Calculated properties

* Li2SnF6 [P-31m]: r²SCAN unit cell volume (9 atoms) 95.67 Å³
* AlGaO8Sb2 [P2]: GGA-PBEsol unit cell volume (12 atoms) 124.3 Å³, volume per atom 10.36 Å³
* AsGa: GGA-PBE unit cell volume 192.0 Å³, number of formula units Z 4
* AsC3F8N3 [C2/c]: r2SCAN+rVV10 unit cell volume (Z = 8) 1498 Å³, volume per atom 12.48 Å³
* AuCrO2 [R-3m]: GGA-PBE unit cell volume (hexagonal axes) 147.7 Å³, number of atoms in the cell 12
* F48Ga7Rh8Ru [R-3]: r2SCAN0 unit cell volume (hexagonal axes, Z = 3) 2218 Å³
* B2Hf3 [P4/mbm]: PET-OMat-S (machine-learned potential) unit cell volume 146.2 Å³, number of atoms in the cell 10
* AlNi2Ta [Fm-3m]: LDA unit cell volume (Z = 4) 201.9 Å³
* Br2ClCs2IPt [Pm]: GGA-PBEsol unit cell volume (7 atoms) 284.6 Å³
* Ni2PdSi2 [P4/mbm]: mBEEF unit cell volume 117.0 Å³, number of atoms in the cell 10
* Cs2TiWN4 [I-4]: HSE unit cell volume (Z = 2) 323.0 Å³
* GeHgSr2 [I4/mmm]: MS-B86bl unit cell volume (8 atoms) 244.5 Å³